- RbMnIO6 [P312]: r2SCAN sizes of spin moments (with spin-orbit coupling, Mn) 2.48 μB
- Pd4 Pt3 V2 [C2/m]: r2SCAN sizes of spin moments (with spin-orbit coupling, V) 1.27 μB
- NaMnHfS4 [Cm]: r2SCAN sizes of spin moments (with spin-orbit coupling, Mn) 3.76 μB, net spin moment (with spin-orbit coupling) 4.00 μB per formula unit
- LiCmTi2O6 [Pmc21]: r2SCAN sizes of spin moments (with spin-orbit coupling, Cm) 6.20 μB
- USeBr [P-1]: r2SCAN+rVV10 sizes of spin moments (with spin-orbit coupling, U) 2.61 μB, net spin moment (with spin-orbit coupling) 2.89 μB per formula unit
- Co1 Hf1 Ir1 Sc1 [F$\bar{4}$3m]: r2SCAN sizes of spin moments (with spin-orbit coupling, Co) 1.51 μB, sizes of spin moments (with spin-orbit coupling, Ir) 0.17 μB, net spin moment (with spin-orbit coupling) 1.04 μB per formula unit
- Cd1 Cl5 Mn1 Tl1 [C2/c]: r2SCAN+U+rVV10 sizes of spin moments (with spin-orbit coupling, Mn) 4.33 μB
- Na1 O4 Pd1 Pt1 [Imma]: r2SCAN sizes of spin moments (with spin-orbit coupling, Pd) 0.53 μB
- Li2Mg3PaSe6 [C2/m]: r2SCAN sizes of spin moments (with spin-orbit coupling, Pa) 0.91 μB
- Ac3Zn2CoO9 [P-3m1]: r2SCAN+U sizes of spin moments (with spin-orbit coupling, Co) 1.13 μB
- Au1 Ir1 Ni1 [P4/nmm]: r2SCAN sizes of spin moments (with spin-orbit coupling, Ni) 0.67 μB, sizes of spin moments (with spin-orbit coupling, Ir) 0.29 μB
- CsLiPaSe3 [Cmcm]: r2SCAN+rVV10 sizes of spin moments (with spin-orbit coupling, Pa) 0.90 μB
- La4FeSb2Se10 [Pbcm]: r2SCAN+rVV10 sizes of spin moments (with spin-orbit coupling, Fe) 3.23 μB
- TlAg2PbF8 [P2/m]: r2SCAN sizes of spin moments (with spin-orbit coupling, Ag) 0.31 μB, net spin moment (with spin-orbit coupling) 0.97 μB per formula unit
- O3 Pu1 Rb2 [C2/m]: r2SCAN+U sizes of spin moments (with spin-orbit coupling, Pu) 3.46 μB, net spin moment (with spin-orbit coupling) 3.86 μB per formula unit
- Al2 Fe1 Mn1 Pt2 Ti2 [P$\bar{4}$m2]: r2SCAN sizes of spin moments (with spin-orbit coupling, Fe) 1.84 μB